First-principles data

HSE06 hybrid DFT predicts that CdIO$_4$Tc (space group C2/m, no. 12) has a calculated VBM–CBM gap of 2.19 eV. HSE06 hybrid DFT predicts that Ag$_4$CdFe$_2$O$_8$Sn (space group P1, no. 1) has a calculated VBM–CBM gap of 1.30 eV. HSEsol predicts that As$_{15}$BeIn$_{15}$S (space group R3m, no. 160) has a calculated VBM–CBM gap of 0.60 eV. HSE06 hybrid DFT gives Cu16Mg8RhGe7Te32 (space group I-42m) a calculated VBM–CBM gap of 0.24 eV. HSE06 hybrid DFT gives AlGeRhRu (space group F$\bar{4}$3m, no. 216) a calculated VBM–CBM gap of 0.00 eV. GW (G0W0 from r²SCAN) gives FeAsTe (space group P21/c) a calculated VBM–CBM gap of 0.99 eV. HSE06 hybrid DFT predicts that Mg$_4$SeTe$_3$ (space group R3m, no. 160) has a calculated VBM–CBM gap of 2.84 eV. r2SCAN meta-GGA predicts that BaIrCuZn (space group R3m) has a calculated VBM–CBM gap of 0.00 eV. r²SCAN+U predicts that Ba$_2$Cu$_2$O$_7$PrTl (space group P4/mmm, no. 123) (remark: 4f levels left out) has a calculated VBM–CBM gap of 0.98 eV. HSE06+D3 predicts that S$_4$Se$_4$TiZr$_3$ (space group P3m1, no. 156) (+0.5% uniaxial strain along [1-100]) has a calculated VBM–CBM gap of 0.92 eV. HSE06 hybrid DFT predicts that Ga$_3$H$_4$K$_4$MnO$_{12}$ (space group P$\bar{4}$, no. 81) has a calculated VBM–CBM gap of 1.87 eV. HSEsol gives the (001) surface of Pt2Ni (space group I4/mmm) (5.5 Å film) a calculated VBM–CBM gap of 0.00 eV.